Task: estimate the PBEsol result for CaRh2GaGe (No. 107).
Answer: intrinsic resistivity at 300 K 15.9 μΩ-cm

Q: What does r2SCAN give for Ti5CuAl3 (No. 193)?
A: The E_form is -0.28 eV/atom.

Q: What does SCAN give for rhodium vanadate (RhVO4) (No. 13)?
A: The net magnetic moment μ is 0.00 μ_B/atom.

Task: estimate the r2SCAN result for La3Zn2In (P4/mmm).
Answer: bulk modulus B 49 GPa

Task: estimate the r2SCAN result for Cu3PSe3S (No. 8).
Answer: V_zz(P) 0.70 ×10²¹ V/m², P quadrupolar asymmetry parameter η_Q 0.40, V_zz(S) 17.6 ×10²¹ V/m², S quadrupolar asymmetry parameter η_Q 0.06, magnitude of C_Q(S) 29.5 MHz and highest-frequency S NQR line 14.8 MHz

Task: estimate the BEEF-vdW result for Ti2ZnN (P63/mmc).
Answer: N(E) within ~0.2 eV of E_F 0.566 states/eV per atom

Task: estimate the r2SCAN result for SrZn4Si2 (No. 65).
Answer: interband part of Im ε(ω) at a photon energy of 0.5 eV 16, interband part of Im ε(ω) at a photon energy of 0.75 eV 18, interband part of Im ε(ω) at a photon energy of 1 eV 18, interband part of Im ε(ω) at a photon energy of 1.25 eV 19, interband part of Im ε(ω) at a photon energy of 1.5 eV 21 and interband part of Im ε(ω) at a photon energy of 2 eV 29

Task: estimate the HSE06 result for Sr23GeNb4O32 (No. 8).
Answer: computed VBM–CBM gap 1.51 eV

Q: What does r2SCAN give for the 121Sb Mössbauer parameters of CaPd2SnSb (No. 129)?
A: The Sb isomer shift relative to InSb is 1.56 mm/s, the Sb Mössbauer quadrupole coupling constant e²qQ is -0.64 mm/s, the V_zz(Sb) is 1.45 ×10²¹ V/m² and the Sb quadrupolar asymmetry parameter η_Q is 0.00.

Task: estimate the r2SCAN+rVV10 result for amorphous Si22B27N27H24 (at.%, density 2.616 g/cm³) (remark: a learned potential made the glass; the glass is under strong stress; this method failed its lab check; its conductivities tend to be low).
Answer: thermal conductivity at 600 K from Allen-Feldman theory 1.35 W m-1 K-1

Task: estimate the r2SCAN+rVV10 with HSE06 band edges result for a Ga vacancy defect (Vac_Ga) in CuGa2AsTe2 (No. 119) (at the chemical potential limit most favorable to the defect) (remark: further charges may be stable).
Answer: midgap formation energy 1.32 eV

Task: estimate the HSE06 result for BaLa2MgS5 (I4/mcm) (+2% uniaxial strain along [110]).
Answer: computed E_g^dir 2.343 eV

Q: What does RS-DDH give for potassium hexafluoroaurate (KAuF6) (No. 148)?
A: The computed E_g^dir is 6.568 eV.

Q: What does MACE-MPA-0 (machine-learned potential) give for K3Rb2AuO2Te (No. 115)?
A: The bulk modulus B is 24 GPa.

Task: estimate the r2SCAN+U shifted to the HSE06 gap result for Mg14MnFeO16 (No. 47).
Answer: optical absorption edge at 1 μm⁻¹ (direct transitions only) 4.75 eV, computed onset energy in excess of the band gap E_g 1.32 eV, optical absorption edge at 10 μm⁻¹ (direct transitions only) 4.99 eV, α at 589 nm (direct transitions only) 0.00 per μm and ideal solar conversion efficiency of a 0.5 micron thick PV cell without phonon-assisted absorption 0.0 %

Task: estimate the r2SCAN result for Sr2Ni4InSb3 (P-4m2).
Answer: optical absorption per unit volume of a small spherical particle in water between 400 and 700 nm 25 μm²/μm³ and optical absorption per unit volume of a small spherical particle in water between 700 and 1350 nm 8.3 μm²/μm³